DFT results

[r²SCAN] monoclinic Ag₂HgSiSe₂S₂ (space group #5) (remark: signs depend on the cell's orientation): ions' part of the Pockels coefficient (r43) = 7.81 pm/V, ions' part of the Pockels coefficient (r32) = 7.60 pm/V, ions' part of the Pockels coefficient (r22) = 3.15 pm/V, ions' part of the Pockels coefficient (r52) = 2.43 pm/V, ions' part of the Pockels coefficient (r41) = 1.65 pm/V, ions' part of the Pockels coefficient (r63) = 1.48 pm/V